First-principles data

BiPdSbO6 [P-31c], absolute temperature 600 K
functional: r2SCAN meta-GGA
phonon frequency below which 50% of the heat is carried for a grain size of 100 nm: 75 cm-1
phonon frequency below which 90% of the heat is carried for a grain size of 100 nm: 268 cm-1

platinum disulfide [R-3m], absolute temperature 600 K
functional: r2SCAN+rVV10
phonon frequency below which 50% of the heat is carried for a grain size of 100 nm: 95 cm-1
phonon frequency below which 90% of the heat is carried for a grain size of 100 nm: 149 cm-1

Au3SnP7 [P21/m], at 300 K
functional: r2SCAN meta-GGA
phonon frequency below which 50% of the heat is carried for a grain size of 100 nm: 48 cm-1
phonon frequency below which 90% of the heat is carried for a grain size of 100 nm: 267 cm-1

niobium oxytribromide [P-421m], absolute temperature 600 K
functional: r2SCAN+rVV10
phonon frequency below which 50% of the heat is carried for a grain size of 100 nm: 653 cm-1
phonon frequency below which 90% of the heat is carried for a grain size of 100 nm: 823 cm-1

HfZrSeS5 [Pm], absolute temperature 300 K
functional: r2SCAN+rVV10
phonon frequency below which 50% of the heat is carried for a grain size of 100 nm: 68 cm-1
phonon frequency below which 90% of the heat is carried for a grain size of 100 nm: 162 cm-1

TiGeTe6 [C2/m], absolute temperature 300 K
functional: r2SCAN+rVV10
phonon frequency below which 50% of the heat is carried for a grain size of 100 nm: 42 cm-1
phonon frequency below which 90% of the heat is carried for a grain size of 100 nm: 95 cm-1

KGd2CuS4 [Cmcm], absolute temperature 300 K
functional: r2SCAN meta-GGA
phonon frequency below which 50% of the heat is carried for a grain size of 100 nm: 56 cm-1
phonon frequency below which 90% of the heat is carried for a grain size of 100 nm: 103 cm-1

ReGaSi [P4/nmm], absolute temperature 300 K
functional: r2SCAN meta-GGA
phonon frequency below which 50% of the heat is carried for a grain size of 100 nm: 129 cm-1
phonon frequency below which 90% of the heat is carried for a grain size of 100 nm: 203 cm-1

BaCa5Te6 [C2/m], absolute temperature 300 K
functional: r2SCAN+rVV10
phonon frequency below which 50% of the heat is carried for a grain size of 100 nm: 51 cm-1
phonon frequency below which 90% of the heat is carried for a grain size of 100 nm: 98 cm-1

Cu2Cr3HfSe8 [R-3m], absolute temperature 300 K
functional: r2SCAN meta-GGA
phonon frequency below which 50% of the heat is carried for a grain size of 100 nm: 48 cm-1
phonon frequency below which 90% of the heat is carried for a grain size of 100 nm: 126 cm-1

vanadium nitride [I41md], absolute temperature 300 K
functional: r2SCAN meta-GGA
phonon frequency below which 50% of the heat is carried for a grain size of 100 nm: 285 cm-1
phonon frequency below which 90% of the heat is carried for a grain size of 100 nm: 420 cm-1

Zn2SnGeP4 [I-4], absolute temperature 600 K
functional: r2SCAN meta-GGA
phonon frequency below which 50% of the heat is carried for a grain size of 100 nm: 69 cm-1
phonon frequency below which 90% of the heat is carried for a grain size of 100 nm: 132 cm-1